First-principles data

Co [No. 229] by PBEsol → volume of the conventional unit cell 21.31 Å³, number of atoms in the cell 2
YScAl2O6 [No. 146] by MACE-MPA-0 (machine-learned potential) → unit-cell volume (hexagonal axes) 327.3 Å³, number of atoms in the cell 30, volume per atom 10.91 Å³
CuGe [P63/mmc] by r2SCAN → volume of the conventional unit cell (Z = 2) 61.00 Å³, volume per atom 15.25 Å³
CrTc3O6 [No. 1] by r2SCAN+U → cell volume V 102.9 Å³, number of formula units Z 1
CuAu [No. 51] by PBEsol → unit cell volume (Z = 2) 56.87 Å³, volume per atom 14.22 Å³
Ti3AgGa2 [No. 123] by PBEsol → volume of the unit cell 92.91 Å³, number of atoms in the cell 6
WMoSi4 [C2/m] by PBEsol → volume of the conventional unit cell 160.0 Å³, number of atoms in the cell 12
monoclinic InSe by PBE+D3(BJ) → unit cell volume 207.2 Å³, number of formula units Z 4
SiC3O8 [No. 5] by PBEsol → unit cell volume 208.0 Å³, number of formula units Z 2
4H-Ge [No. 194] by r2SCAN → unit cell volume (8 atoms) 182.9 Å³
NaLaTi2O6 [No. 123] by r2SCAN → unit cell volume 117.0 Å³, number of formula units Z 1, volume per atom 11.70 Å³
body-centered cubic Li by r2SCAN → volume of the unit cell 42.03 Å³, number of atoms in the cell 2, volume per atom 21.01 Å³
Ti3Pt3GeSi2 [P-62m] by PBEsol → unit-cell volume 134.4 Å³, number of formula units Z 1, volume per atom 14.94 Å³
YRhGa2 [No. 63] by r2SCAN → volume of the conventional unit cell 289.4 Å³, number of atoms in the cell 16, volume per atom 18.09 Å³
KInO2 [No. 194] by r2SCAN → unit-cell volume 116.3 Å³, number of formula units Z 2
Nb6PdAu [No. 200] by LDA → volume of the unit cell 134.2 Å³, number of atoms in the cell 8, volume per atom 16.78 Å³